First-principles data

Crystal; Space group; System; Functional; Remark; Result
tetragonal AgSrSF; P4/nmm, no. 129; sulfur vacancy; r²SCAN with HSE06 band edges; "further charges may be stable; The perfect crystal gains by a distortion that a defect or a carrier set off in another calculation, so it is probably unstable at 0 K, and these numbers are for the undistorted form"; PL FWHM (300 K, electron capture, initial charge +1) 0.42 eV
Ti4MnAu3; P4/mmm; -; MACE-MPA-0 (machine-learned potential); -; compression modulus 127 GPa
orthorhombic GeTe; Pnma, no. 62; calculated at 600 K; r²SCAN+rVV10; -; "median group velocity v_g of the heat carriers in the direction of maximum thermal conductivity 1.5 km/s; median τ_ph (heat carriers, highest-κ direction) 5.6 ps"
orthorhombic MgGe₂Te₃; Immm, no. 71; -; r²SCAN+rVV10 shifted to the HSE06 gap; -; "refractive index at 589 nm for light polarized along a 5.45; refractive index n along [010] at λ = 589 nm 2.79; real part of the refractive index for E ∥ c at 589 nm 6.71"